DFT results

DFT (PBEsol) gives BiCaCsBr6 [P-31m, no. 162] a unit cell volume (Z = 2) of 707.6 Å³ and a volume per atom of 39.31 Å³.

optB86b-vdW gives Rh2Y [Fd-3m, no. 227] a unit cell volume (24 atoms) of 419.8 Å³.

GFN1-xTB (tight binding) predicts that ZnAg2I4 [P-42m, no. 111] has a unit cell volume of 260.1 Å³ and a number of atoms in the cell of 7.

SevenNet-l3i5 (machine-learned potential) gives NbRb2Br2I4 [I4/mmm, no. 139] a unit cell volume of 739.0 Å³, a number of formula units Z of 2 and a volume per atom of 41.05 Å³.

DFT (PBE) gives SnCsCl3 [P63mc, no. 186] a unit cell volume (Z = 2) of 406.3 Å³ and a volume per atom of 40.63 Å³.

DFT (PBEsol) gives PdNiBaP4 [I-4m2, no. 119] a unit cell volume (14 atoms) of 255.5 Å³.

DFT (r2SCAN) predicts that KMgAs [P4/nmm] has a unit cell volume (Z = 2) of 160.6 Å³ and a volume per atom of 26.77 Å³.

DFT (LDA) predicts that delta-TiN has a unit cell volume of 72.59 Å³ and a number of formula units Z of 4.

DFT (r2SCAN) predicts that La6IrPd2 [P21/c] has a unit cell volume (Z = 2) of 570.6 Å³.

DFT (r2SCAN) predicts that Cs3TaO8 [I-42m, no. 121] has a unit cell volume (24 atoms) of 458.4 Å³.

PBEsol+U predicts that CO2 [Fd-3m] has a unit cell volume of 250.7 Å³ and a number of formula units Z of 8.

DFT (r2SCAN) predicts that ScRbGeBr3Cl3 [P1, no. 1] has a unit cell volume (9 atoms) of 304.4 Å³.